Q: What does DFT-r2SCAN give for As1 Cu1 Ga1 Pd4 (space group P4/mmm, No. 123)?
A: The average interband dielectric loss factor ε″ over the 800–2500 nm band is 34.

Q: What does DFT-r2SCAN give for La2AgZn4Ga3 (space group P-4m2)?
A: The average interband dielectric loss factor ε″ over the 800–2500 nm band is 33.